Calculated properties

With DFT-r2SCAN, we obtain for monoclinic Si₂GeC₃ [Cm] an E_rel (reference: Cm ordering, 50% unlike pairs) of 12.18 meV/atom.